DFT results

Compound	Symmetry	Functional	R2SCAN gap without the coupling [eV]	experimental value
BaAu2As4 (barium gold arsenide)	No. 70	r2SCAN meta-GGA	0.38	-
lead monotelluride	No. 139	r2SCAN meta-GGA	0.22	PbTe (phase not stated): band gap 0.31 eV (298 K, direct, at L point)